Simulation summary

r2SCAN predicts that orthorhombic AlLuC in Cmcm has a phonon-limited resistivity at 300 K along the best direction in r2SCAN of 12.38 μΩ cm, a ratio of the highest to the lowest resistivity by direction in r2SCAN of 2.24, a phonon-limited resistivity at 77 K by Ziman's formula in r2SCAN of 1.72 μΩ cm, a rise of the phonon-limited resistivity with temperature at 300 K in r2SCAN of 0.462 % per K, a Drude lifetime of the electrons at 300 K in r2SCAN of 31.1 fs and a plasma energy in r2SCAN of 2.90 eV.